formula; symmetry; case; theory; remark; result; measured
monoclinic N5 Nb1 Ni1 Ti2; Cm; -; r²SCAN; -; mean atomic volume 10.8 Å^3/atom; -
cubic Ce1 Cl6 Cs2 Rb1; Fm3̄m; -; HSE06; -; magnitude of the largest Ce magnetic moment within atomic spheres 0.98 Bohr magnetons; -
orthorhombic Br4 Cl3 Cs3 Sn2; Immm; -; r²SCAN+rVV10 shifted to the HSE06 gap; -; "refractive index in the long-wavelength limit 2.14; ε∞ 4.60; refractive index at 589 nm 2.39; double refraction at long wavelengths 0.337; birefringence Δn at 589 nm 0.578; direct-transition absorption onset at α = 1 × 10⁴ cm⁻¹ 1.42 eV"; -
Cu2ZnSnSe3S; P1; Sn vacancy, in the growth that favours it most; r²SCAN with HSE06 band edges; further charges may be stable; formation energy for EF in the middle of the band gap 3.19 eV; -
monoclinic Co3 Ni2 O16 Te3; Cm; -; HSE06; -; "magnitude of the largest Co magnetic moment within atomic spheres 2.59 Bohr magnetons; magnitude of the largest Ni magnetic moment within atomic spheres 1.71 Bohr magnetons; magnitude of the largest O magnetic moment within atomic spheres 0.20 Bohr magnetons"; -
rhombohedral ordered Rb₀.₈K₀.₂H; R3̄m; -; r²SCAN+D3(BJ)-ATM; -; computed direct gap Eg,dir 3.379 eV; -
monoclinic ordered Ba₀.₅Sr₀.₅CO₃; C2/c; electrons as charge carriers; HSE06 + spin-orbit coupling; -; "300 K Seebeck coefficient when doped to 1e+18 carriers per cubic centimeter -520 μV/K; 300 K Seebeck coefficient when doped to 1e+19 carriers per cubic centimeter -326 μV/K; 300 K Seebeck coefficient when doped to 1e+20 carriers per cubic centimeter -157 μV/K; 300 K Seebeck coefficient when doped to 1e+21 carriers per cubic centimeter -43 μV/K"; -
orthorhombic Ba1 Cl1 N1 O3; Pnma; S_Cl defect; DD-RSH-CAM; further charges may be stable; "(+2/+3) defect level above the top of the valence band 1.71 eV; (+2/+3) defect level below the bottom of the conduction band 5.36 eV; (+1/+2) defect level above the top of the valence band 1.82 eV; (+1/+2) defect level below the bottom of the conduction band 5.25 eV; (0/+1) defect level above the top of the valence band 3.60 eV; (0/+1) defect level below the bottom of the conduction band 3.47 eV"; -
triclinic O7 Te3 Tl2; P1̄; at 300 K; r²SCAN; -; "median group velocity vg of the heat carriers in the most thermally resistive direction 0.77 km/s; median τph (heat carriers, lowest-κ direction) 4.4 ps"; -
c-boron nitride; -; (Mg_B–O_N) defect complex; PBE0; at or just beyond a band edge in HSE06; "(-2/0) defect level above the top of the valence band 6.31 eV; (-2/0) defect level below the bottom of the conduction band 0.25 eV"; -
tetragonal Nb1 O10 P2 Sb1; P4mm; +1.6% biaxial strain in the (001) plane; PBEsol; doubtful; εs 13.5; -
trigonal F2 O6 P2 Pt1; P3̄; electrons as charge carriers; r²SCAN + spin-orbit coupling; The electrons are so heavy that they may hop rather than move in bands, which the calculation assumes; "maximum PF/τ at 300 K 10 ×10¹⁰ W/(m K² s); maximum PF/τ at 600 K 9.2 ×10¹⁰ W/(m K² s); maximum PF/τ at 900 K 7.7 ×10¹⁰ W/(m K² s)"; -
orthorhombic Ga1 Pd1 Pt3; Cmcm; -; r²SCAN; -; "absorptive part of the interband relative permittivity at 3 eV 13; absorptive part of the interband relative permittivity at 5 eV 5.9"; -
monoclinic Br2 Cl2 Zr1; P2/c; -; r²SCAN+rVV10; -; formation energy per atom -1.86 eV atom⁻¹; -
triclinic thallous dihydrogen phosphate; P1̄; -; r²SCAN; -; "electron effective mass me* (4° off the b-axis) 0.48 m₀; electron effective mass in a direction tilted 4 degrees from the a axis 1.1 m₀"; -
wollastonite-2M (monocalcium silicate); -; -; r²SCAN; -; "C11 191 GPa; C12 56.3 GPa; C13 56.0 GPa; C22 208 GPa; C23 71.6 GPa; C33 167 GPa"; -
rhombohedral Ir7 La3 Rh2; R3̄m; -; r²SCAN+rVV10; -; D(E) averaged from about 0.4 eV below to about 0.4 eV above EF 0.825 states/eV per atom; -
hexagonal C2 S1 Sb1 Y4; P6̄m2; -; r²SCAN; -; "volume-normalized absorption cross section of a small nanosphere in water (400–700 nm) 22 μm²/μm³; volume-normalized absorption cross section of a small nanosphere in water (700–1350 nm) 8.3 μm²/μm³"; -
monoclinic Ta1 Te6 V2; C2/m; -; r²SCAN+rVV10; -; total magnetic moment per atom 0.00 μB per atom; -
HfAgZn; P-6m2; -; r²SCAN; -; "lightness (L*) 83; a* 0.00; yellowness (b*) 5; CIE 1976 a,b chroma 6"; -
rhombohedral ordered ZnTe₀.₂Se₀.₈; R3m; -; r²SCAN; signs depend on the cell's orientation; "linear EO (Pockels) coefficient r33 -3.20 pm/V; linear EO (Pockels) coefficient r22 2.21 pm/V; linear EO (Pockels) coefficient r13 1.44 pm/V; linear EO (Pockels) coefficient r51 1.44 pm/V"; -
URuGa; P-62m; -; r²SCAN; -; computed VBM–CBM gap 0.00 eV; band gap = 0 eV (ZrNiAl type, a metal, no gap)
trigonal Au1 In2 Ni1 Pd1; P3m1; neutral Ni_Pd defect (next to 4 Au, 4 In and 3 Pd), 30-atom cell; r²SCAN+rVV10; -; D(E) averaged from about 0.4 eV below to about 0.4 eV above EF 0.457 states/eV per atom; -
Ag2Sn; C2/m; -; r²SCAN; -; "tin electric field gradient (Vzz) 5.77 ×10²¹ V/m²; ηQ(Sn) 0.83"; -